First-principles data

Ba2H3NO6 in P-62m | rSCAN | unit cell volume (Z = 1): 159.3 Å³
tetragonal intermetallic Ta3W4Mo in P4/mmm, no. 123 | r²SCAN | unit cell volume: 132.2 Å³ | number of atoms in the cell: 8 | volume per atom: 16.52 Å³